W
functional: revPBE
conventional cell volume (2 atoms): 32.52 Å³